Calculated properties

Formula  Space group  System  Method  Remark  Result
InGeWO6  P42nm  -  r²SCAN+U and HSE06  -  elastic constant (C11) 314 GPa; elastic constant (C12) 198 GPa; elastic constant (C13) 168 GPa; elastic constant (C33) 449 GPa; elastic constant (C44) 108 GPa; elastic constant (C66) 209 GPa
Ga₅Rh₆V  Cmmm  -  DFT (r2SCAN)  -  field gradient Vzz (V) -0.17 ×10²¹ V/m²; field gradient's asymmetry (V) 0.73; quadrupole coupling size (V) 0.215 MHz; highest NQR line (V) 0.044 MHz
La4TeSe3Cl4  Fmm2  -  DFT (r2SCAN)  doubtful  hole mass (harmonic mean over directions) 0.595 m_e
ordered In₀.₇₅Al₀.₂₅As₀.₅Sb₀.₅  P3m1  -  GAM  -  volume 32.8 Å³/atom
ZnCaSrP₂  Cmc2₁  -  DFT (r2SCAN)  -  highest phonon frequency 349 cm-1; highest longitudinal phonon frequency at gamma 349 cm-1; mean phonon frequency 179 cm-1; Debye temperature of the mean phonon frequency 343 K; widest phonon gap 0 cm-1; zero point energy 33.2 meV/atom
TaC₂H₆TeCl₅  Cmc2₁  -  hybrid DFT (HSE06)  -  theoretical band gap 2.71 eV
ε-InSe  -  applied [11̄00]–[0001] shear of +3.38%  rVV10  -  energy relative to the unstrained cell 1.016 meV/atom; shear stress 0.300 GPa
Y6CoIn2  Imm2  -  DFT (r2SCAN)  -  electrons per atom (filled shells, In 5p) 2.6; band centre from the Fermi level (filled shells, In 5p) -1.58 eV